First-principles data

DFT (r2SCAN) gives Cr3Si-type Mo3Sn (-3% biaxial strain in the (001) plane) a mass density of 10.64 g/cm³, an average nearest-neighbor distance of 2.566 Å, a shortest Mo–X distance (X in the first shell) of 2.448 Å, a maximum first-shell Mo–neighbour separation r_max of 3.141 Å and an ε⊥ (normal to the (001) plane) of 2.091 %.
DFT (r2SCAN) predicts that B8Hf5Mg3 (space group P-3m1) has a mass density of 8.41 g/cm³, an energy relative to competing phases of 11 meV per atom, an atomisation energy per atom of 6.20 eV atom⁻¹ and an electronic DOS g(EF) of 0.16 per eV per atom.
DFT (r2SCAN) gives PrCu2Sn2 (space group P4/nmm) a mass density of 7.97 g/cm³, an energy relative to competing phases of -20 meV per atom and an electronic DOS g(EF) of 0.32 per eV per atom.
DFT (r2SCAN) predicts that NbO2 (space group Pa-3) has a mass density of 6.428 g/cm³, an average nearest-neighbor distance of 2.065 Å, an a of 5.053 Å and an avg. NN distance at the Nb site (6 neighbors) of 2.065 Å. In the lab, NbO2 (tetragonal, I41/a) shows a density of 5.9 g/cm³ (theoretical density).
DFT (r2SCAN) predicts that Ag2BInTe4 (space group I-4) has a mass density of 6.08 g/cm³, an energy relative to competing phases of 100 meV per atom and an atomisation energy per atom of 3.03 eV atom⁻¹.
r²SCAN+U predicts that Ba2V2O7 (space group P-1) has a mass density of 4.50 g/cm³ and an energy relative to competing phases of -19 meV per atom.
DFT (r2SCAN) predicts that AgBa2O6Te (space group I4/m) has a mass density of 6.82 g/cm³, an energy relative to competing phases of -7 meV per atom and an atomisation energy per atom of 4.51 eV atom⁻¹.
DFT (r2SCAN) predicts that MoRh2Si6Tc3 (space group P3) has a mass density of 7.85 g/cm³, an energy relative to competing phases of 67 meV per atom, an atomisation energy per atom of 5.82 eV atom⁻¹ and an electronic DOS g(EF) of 0.50 per eV per atom.
DFT (r2SCAN) predicts that CaCu5O12V2 (space group C2) has a mass density of 5.58 g/cm³, an energy relative to competing phases of 80 meV per atom, an atomisation energy per atom of 4.83 eV atom⁻¹ and an electronic DOS g(EF) of 0.19 per eV per atom.
DFT (r2SCAN) gives ScMgNi5 (space group P4/nmm) a mass density of 6.63 g/cm³, an energy relative to competing phases of 178 meV per atom, an atomisation energy per atom of 4.29 eV atom⁻¹ and an electronic DOS g(EF) of 0.89 per eV per atom.
DFT (r2SCAN) gives MgY2Zn6 (space group P-3m1) (remark: elastically unstable) a mass density of 5.88 g/cm³.
DFT (r2SCAN) predicts that In3N2Y7 (space group Cmmm) has a mass density of 5.93 g/cm³, an energy relative to competing phases of 39 meV per atom, an atomisation energy per atom of 4.85 eV atom⁻¹ and an electronic DOS g(EF) of 0.39 per eV per atom.